Ag3 Au2 Sn1 (space group R32) / HSE06, intrinsic part, bands filled at 300 K / spin Hall conductivity in HSE06 252 ħ/e S/cm / spin Hall conductivity in HSE06 with the spin along its own flow 60 ħ/e S/cm